[r²SCAN] Ba(N3)Cl (P21/m): conventional cell volume (Z = 2) = 194.4 Å³, volume per atom = 19.44 Å³
[r²SCAN] In6AlAs6Sb (R3m): conventional cell volume (hexagonal axes) = 1200 Å³, number of formula units Z = 3
[SevenNet-l3i5+D3(BJ) (machine-learned potential)] Ga3BAs4 (Cm, #8): conventional cell volume (16 atoms) = 317.4 Å³
[r²SCAN+rVV10] Cu2ZnGeTe4 (I-42m): conventional cell volume (Z = 2) = 428.2 Å³, volume per atom = 26.76 Å³
[r²SCAN+rVV10] Heusler MnCo2Ge: conventional cell volume (16 atoms) = 182.1 Å³, volume per atom = 11.38 Å³
[r²SCAN] AuCu7 (Fm-3m): conventional cell volume (32 atoms) = 395.5 Å³
[PET-OMAD-S (machine-learned potential)] Li8SeS3 (Pm-3m, #221): conventional cell volume = 187.8 Å³, number of atoms in the cell = 12
[SevenNet-l3i5 (machine-learned potential)] LiVS2 (P-3m1): conventional cell volume = 60.90 Å³, number of atoms in the cell = 4